Formula	Space group	Method	Remark	Result
hexagonal Fr$_6$Se$_2$IBr	P$\bar{6}$m2, #187	HSE	-	cell volume V 609.9 Å³; number of formula units Z 1
ZrV5C6	P4/mmm	GGA-PBEsol	-	cell volume V (12 atoms) 113.6 Å³
tetragonal Pt$_2$CuIn	I4/mmm, #139	r²SCAN	-	cell volume V 123.3 Å³; number of formula units Z 2; volume per atom 15.41 Å³
cubic WFe$_2$Al	Fm$\bar{3}$m, #225	GGA-PBE	not the ground state	cell volume V 200.5 Å³; number of formula units Z 4
cubic Sr$_2$FeNbO$_6$	Fm$\bar{3}$m, #225	r²SCAN	-	cell volume V 503.4 Å³; number of atoms in the cell 40
orthorhombic Y$_4$AsTe$_3$	Cmmm, #65	r²SCAN	-	cell volume V 453.0 Å³; number of atoms in the cell 16
TiVSi4	F222	PET-OMAD-S (machine-learned potential)	-	cell volume V 315.1 Å³; number of atoms in the cell 24
rhombohedral Lu$_2$Co$_3$Ga	R$\bar{3}$m, #166	r²SCAN	-	cell volume V (hexagonal axes, 18 atoms) 281.2 Å³